First-principles data

We ran HSE on CsAsCl₆ (space group R3̄m) and found that its E_form is -0.93 eV/atom. When Pnma Sb2S3(100) on P4/nmm WO3(001) is calculated with r2SCAN+rVV10 with HSE06 band edges, the VBO (film relative to the substrate) is 1.61 eV and the CBO (film relative to the substrate) is 1.73 eV. We ran r²SCAN on NbNi4IrCuTe2 (space group C2/m) and found that its mass density is 9.84 g/cm³, its E_compound − E_competing phases is 22 meV atom⁻¹, its cohesive energy is 4.78 eV/atom and its total density of states (TDOS) at E_F is 0.44 per eV per atom. When a B-on-Si substitution in α-quartz SiO₂ (space group P3₂21) is calculated with HSE, the (+/0) donor level above the valence band is 0.26 eV, the (+/0) donor level below the conduction band is 7.52 eV, the (0/-) acceptor level above the valence band is 1.89 eV and the (0/-) acceptor level below the conduction band is 5.89 eV. When C₁₄H₁₅ClO₂S (space group P1̄) is calculated with r2SCAN+rVV10, the C11 is 20.7 GPa, the C12 is 8.8 GPa, the C13 is 10.9 GPa, the C22 is 30.0 GPa, the C23 is 7.6 GPa and the C33 is 18.3 GPa. We ran SevenNet-l3i5 (machine-learned potential) on CsLiPbF6 (space group P312) and found that its lowest optical phonon frequency at Γ (imaginary shown as negative) is 45.82 1/cm. We ran r2SCAN+rVV10 on Cd₂GeSe₄ (space group I4̄) and found that its mass density is 5.51 g/cm³, its E_compound − E_competing phases is -4 meV atom⁻¹ and its cohesive energy is 3.06 eV/atom. We ran BEEF-vdW on scheelite LuVO₄ and found that its E_form is -3.01 eV/atom. We ran r²SCAN on ZnInAlO₄ (space group R3m) and found that its E_form is -2.29 eV/atom. As measured, SbSI (phase not stated) has an optical gap of 1.92 eV (optical absorption). We ran DSH on SbSI (space group C2/m) and found that its calculated bandgap is 2.13 eV. We ran HSE06 + spin-orbit coupling on BaCuSi2P3 (space group P21/m) and found that its intrinsic electrical conductivity divided by the relaxation time at 600 K is 8.1e-05 ×10¹⁸ per Ω m s and its intrinsic electrical conductivity divided by the relaxation time at 900 K is 0.0056 ×10¹⁸ per Ω m s. When the neutral C interstitial in Ru₂Co₃NiAl₆ (space group Pmmm) (24-atom host supercell, chemical potentials taken from the elemental phases) is calculated with GGA-PBEsol, the defect formation energy is 2.81 eV. When a P-on-S substitution in RbPt₂S₃ (space group R3̄m) is calculated with r2SCAN with HSE06 band edges, the ZPL for capture of a valence-band hole (initial charge state -1) is 1.32 eV, the relaxation energy for hole capture in charge state -1 is 0.35 eV, the mean phonon energy E_ph for capture of a hole by the -1 charge state is 31 meV, the lower bound on the Huang–Rhys factor S for hole capture in charge state -1 is 11.6, the classical activation barrier to radiationless hole capture at a centre of charge -1 is 0.66 eV and the peak photon energy emitted if hole capture by the -1 charge state is radiative is 0.97 eV. We ran r2SCAN + spin-orbit coupling on BiVO(PO₄) (space group P1̄) and found that its MAE/V is 0.23 MJ/m³ and its magneto-crystalline anisotropy energy E_MCA is 0.14 meV per magnetic atom. We ran r²SCAN on Sr8Ca (space group I4/mmm) and found that its bulk modulus of elasticity is 11.5 GPa. When positive charge carriers (holes) in HfZr₂Pt₄Sb₄ (space group I4̄2m) is calculated with r2SCAN + spin-orbit coupling (remark: The undoped crystal's own electrons and holes change the coefficient by 10 μV/K or more up to 10¹⁸ per cm³ at 900 K, and the second set's often at heavier doping and lower temperature too. Those values hang on the gap, and on giving electrons and holes the same relaxation time. HSE06 gives these bands a gap of 1.15 eV), the largest ratio of power factor to scattering time at 300 K is 14 ×10¹⁰ W/(m K² s), the largest ratio of power factor to scattering time at 600 K is 34 ×10¹⁰ W/(m K² s) and the largest ratio of power factor to scattering time at 900 K is 47 ×10¹⁰ W/(m K² s). When Sc₄IrPd₂Zn (space group R3̄m) is calculated with r²SCAN, the DOS(E_F) is 0.54 per eV per atom. When BaCuFeCmO5 (space group P4mm) is calculated with r2SCAN+U, the V_zz(Ba) is 8.49 ×10²¹ V/m², the η of the EFG at Ba is 0.03, the magnitude of the Ba quadrupole coupling constant is 48.4 MHz, the highest pure quadrupole resonance frequency of barium is 24.2 MHz, the V_zz(Cu) is -11.3 ×10²¹ V/m² and the η of the EFG at Cu is 0.00. We ran r2SCAN+rVV10 on melt-quenched amorphous Hf₀.₄₇Si₀.₃₁Zr₀.₂₂OxNy (N/(N+O) = 0.33) (remark: a learned potential made the glass) and found that its ρ is 6.82 g/cm³. When In₂TeSe (space group P6₃mc) is calculated with HSE06+D3, the mean atomic volume is 33.4 Å³ per atom. We ran DFT-LDA on Ca₂HgF₆ (space group Immm) (remark: doubtful) and found that its directionally averaged hole effective mass (harmonic mean) is 3.107 mₑ. We ran r²SCAN on In₆IrO₁₂ (space group R3̄) and found that its magnetic moment per atom is 0.00 μ_B/atom. When PrCm5N6 (space group C2/m) is calculated with r²SCAN, the closest curium–nitrogen separation is 2.48 angstrom and the NN Pr–N separation is 2.57 angstrom. We ran HSE on NaPaO₃ (space group R3̄c) and found that its calculated bandgap is 5.12 eV.